Computed values

RhRuMgSi in F-43m, cubic by r2SCAN → nearest-neighbour Mg–Rh distance 2.57 angstrom, nearest-neighbour Mg–Ru distance 2.57 angstrom, nearest-neighbour Ru–Si distance 2.57 angstrom